| formula | space group | method | remark | result |
|---|---|---|---|---|
| Zr$_{4}$Pt$_{4}$SnGeSi$_{2}$ | Pm, no. 6 | HSE06 hybrid DFT | - | unit-cell volume 235.4 Å³; number of formula units Z 1; volume per atom 19.61 Å³ |
| Zr$_{3}$GeO$_{8}$ | Cmmm, no. 65 | r2SCAN meta-GGA | - | volume of the conventional unit cell (24 atoms) 287.5 Å³ |
| Tl3AsSe3 | R3m | r2SCAN meta-GGA | - | unit-cell volume (hexagonal axes, 21 atoms) 632.5 Å³ |
| FeRh$_{3}$Ga$_{2}$ | P4/mmm, no. 123 | r2SCAN meta-GGA | - | cell volume (6 atoms) 80.73 Å³ |
| CsNaCdTe$_{2}$ | Cccm, no. 66 | r²SCANh | - | unit cell volume (20 atoms) 760.0 Å³ |
| Ga$_{5}$NAs$_{4}$ | Imm2, no. 44 | HSE06 hybrid DFT | - | unit-cell volume 402.9 Å³; number of formula units Z 2 |
| Ir$_{2}$O$_{5}$ | C2/c, no. 15 | r2SCAN meta-GGA | - | cell volume (28 atoms) 296.5 Å³; volume per atom 10.59 Å³ |
| Li$_{7}$Hg$_{2}$ | P$\bar{3}$m1, no. 164 | r2SCAN meta-GGA | - | cell volume V 156.6 Å³; number of atoms in the cell 9 |
| Tb2IrZn | P21/m | r2SCAN meta-GGA | - | cell volume (8 atoms) 177.7 Å³ |
| LaMnFePb$_{2}$ | I$\bar{4}$m2, no. 119 | HSE06 hybrid DFT | not the ground state | volume of the unit cell 254.1 Å³; number of atoms in the cell 10; volume per atom 25.41 Å³ |
| TlAlPAs | Pm | PET-OMat-S (machine-learned potential) | - | unit-cell volume (Z = 2) 205.6 Å³; volume per atom 25.71 Å³ |
| RbKPdC$_{2}$ | P3m1, no. 156 | HSE06 hybrid DFT | - | unit cell volume 128.4 Å³; number of atoms in the cell 5 |